DFT results

1. Fr₂Rb₂OBr₂ (space group I4/mmm, tetragonal): r²SCAN calculated density 4.67 g/cm^3, energy above the lowest-energy combination of other phases 1 meV atom⁻¹
2. Hf₅NiSb₃ (space group P6₃/mcm, hexagonal): r²SCAN calculated density 12.17 g/cm^3, energy above the lowest-energy combination of other phases 11 meV atom⁻¹, cohesion energy 5.48 eV per atom, total density of states (TDOS) at EF 0.60 per eV per atom
3. Ba₃SnN (space group P6₃/mmc, hexagonal): r²SCAN calculated density 5.23 g/cm^3, energy above the lowest-energy combination of other phases 10 meV atom⁻¹, cohesion energy 3.57 eV per atom, total density of states (TDOS) at EF 0.63 per eV per atom
4. Pt₂GeSiTe₂ (space group P1̄, triclinic): r²SCAN+rVV10 calculated density 9.88 g/cm^3, energy above the lowest-energy combination of other phases 18 meV atom⁻¹, cohesion energy 4.88 eV per atom, total density of states (TDOS) at EF 0.024 per eV per atom
5. PbHfF₇ (space group P1, triclinic): r²SCAN calculated density 6.29 g/cm^3, cohesion energy 4.95 eV per atom
6. sodium yttrium fluoride (space group I4₁/amd, tetragonal): GGA-PBE calculated density 3.82 g/cm^3, energy above the lowest-energy combination of other phases -37 meV atom⁻¹, cohesion energy 5.33 eV per atom [observed: NaYF4 (β, fluorite structure, Fm-3m): density 3.87 g/cm³ (298 K)]
7. barium antimonate (space group P6₃/mcm, hexagonal): r²SCAN calculated density 5.57 g/cm^3, energy above the lowest-energy combination of other phases -157 meV atom⁻¹, cohesion energy 4.76 eV per atom
8. zircon-type scandium orthophosphate (space group I4₁/amd, tetragonal): r²SCAN calculated density 3.69 g/cm^3, energy above the lowest-energy combination of other phases -152 meV atom⁻¹, cohesion energy 6.29 eV per atom [observed: density 3.71 g/cm³ (pretulite, calculated from X-ray cell)]
9. BaPdAl₂ (space group Cmcm, orthorhombic): r²SCAN calculated density 5.01 g/cm^3, energy above the lowest-energy combination of other phases -23 meV atom⁻¹, cohesion energy 3.97 eV per atom, total density of states (TDOS) at EF 0.50 per eV per atom
10. Li3CoN2 (space group Immm): r²SCAN calculated density 3.30 g/cm^3, cohesion energy 3.51 eV per atom
11. CaIn₂Sn (space group P4/mmm, tetragonal): r²SCAN calculated density 6.18 g/cm^3, energy above the lowest-energy combination of other phases 42 meV atom⁻¹, total density of states (TDOS) at EF 0.48 per eV per atom
12. Th2Ni2In (space group P4/mbm): r²SCAN+rVV10 calculated density 10.86 g/cm^3, energy above the lowest-energy combination of other phases -57 meV atom⁻¹, cohesion energy 5.56 eV per atom, total density of states (TDOS) at EF 0.74 per eV per atom